Calculated properties

According to PBEsol against the same structure relaxed again, BeO (Pnma) (compare: structure) has an energy in PBEsol above the lower structure in its try's report of 52 meV per atom.